Computed values

r2SCAN meta-GGA run on tetragonal BaZnAsF [No. 129] finished: Ba-projected mean phonon frequency = 99 cm-1, Zn-projected mean phonon frequency = 123 cm-1, As-projected mean phonon frequency = 145 cm-1, F-projected mean phonon frequency = 230 cm-1